DFT-r2SCAN predicts that a neutral La vacancy ($\mathrm{V_{La}}$) in IrLaO$_5$ (P$\bar{1}$) (La-rich) has a formation energy without structural relaxation of 13.44 eV.
r²SCAN+rVV10 gives ordered TlI$_{0.8}$Cl$_{0.2}$ (I4) a Tl 6s electron count per atom (filled states) of 2.0, an occupied Tl 6s band center relative to the valence band maximum of -4.11 eV, a Tl 6p electron count per atom (filled states) of 0.9, an I 5p electron count per atom (filled states) of 5.2, an occupied I 5p band center relative to the valence band maximum of -1.61 eV and a Cl 3p electron count per atom (filled states) of 5.4.
DFT-r2SCAN predicts that Sc$_3$PSe$_2$ (C2/m) has an unscreened intraband plasma energy of 3.71 eV, a minimum unscreened plasma energy over polarizations of 3.16 eV, a lowest volume plasmon energy E$_p$ of 18.23 eV, a percentage of solar radiation absorbed by an opaque slab of 56 %, a visible light transmission (VLT) through a 10 nm film of 68 % and a width of the hyperbolic region of 0.00 eV.
DFT-r2SCAN gives a substitutional Bi impurity at the Zr site ($\mathrm{Bi_{Zr}}$) (8-fold site) in Mn5Si3-type Zr$_5$Si$_3$ (substitution level 1/20) an a-axis length of 8.032 Å, a unit-cell parameter c of 5.592 Å, a mean distance between the dopant and its 8 nearest neighbours of 2.923 Å and a volumetric strain based on volume per atom of 1.280 %.
N12 gives Ta5W4Ru (P4/mmm) a heat of formation of -0.16 eV/atom.
r²SCAN+rVV10 predicts that Sr3BiP (Pnma) has a hole eff. mass (b direction) of 0.62 m0, an effective mass of holes in the a direction of 1.2 m0 and a hole mass parallel to the c-axis of 2.0 m0.
r²SCAN+rVV10 shifted to the HSE06 gap predicts that PuSrLiBr$_6$ (P$\bar{3}$1c) has a n$_o$(589 nm) of 1.78 and an index of refraction along c at a wavelength of 589 nm of 1.76.
rev-vdW-DF2 predicts that 1T-platinum(IV) selenide (P$\bar{3}$m1) (+2.25% isotropic strain within the (0001) plane) has a density of states within about 0.2 eV of the Fermi energy of 0.290 states/eV per atom, an average Fermi velocity of 4.566 10⁵ m/s, an E$_{strain}$ of 11.17 meV per atom and an average of the two in-plane principal stresses (tension taken as positive) of 3.842 GPa.
DFT-r2SCAN predicts that LaYMg4 (F-43m) has a heat of formation of -0.12 eV/atom.
DFT-r2SCAN gives Ru$_6$WTi$_4$Ta (Imm2) a heat of formation of -0.58 eV/atom.
r²SCAN+U predicts that K$_2$NiWO$_{10}$P$_2$ (P4$_1$2$_1$2) has a heat of formation of -2.35 eV/atom.
DFT-r2SCAN gives Nb$_4$Ti$_{13}$O$_4$N$_{15}$ (P$\bar{3}$m1) a D$_{calc}$ of 5.76 g/cm3, an E$_{hull}$ (compound itself excluded from the hull) of 69 meV per atom, a cohesive energy per atom of 6.69 eV/atom and a density of states at the Fermi energy of 0.37 per eV per atom.
r²SCAN+rVV10 predicts that LiHg2InS4 (I-42m) has an atomic volume of 24.0 Å^3/atom.
r²SCAN+rVV10 predicts that Pt2CuAl (Pmmm) has a density of states within about 0.2 eV of the Fermi energy of 0.224 states/eV per atom and an average Fermi velocity of 8.888 10⁵ m/s.
r²SCAN, quasi-harmonic to first order gives fluorite-type cobalt disilicide (Fm$\bar{3}$m) a direction-averaged linear expansion coefficient α$_L$(300 K) computed with the r2SCAN functional of 8.2 ×10⁻⁶ K⁻¹, an average linear thermal expansion coefficient from 300 to 1000 K calculated with r2SCAN of 9.4 ×10⁻⁶ K⁻¹, an average Grüneisen parameter at 300 K (r2SCAN) of 1.68 and a (∂P/∂T)_V at 300 K (r2SCAN) of 4.73 MPa/K. In the lab, it shows a linear thermal expansion coefficient of 10.1 10⁻⁶/K (CaF2 type).
DFT-r2SCAN predicts that Ti2MoPd (P4/mmm) has a B$_0$ of 173 GPa.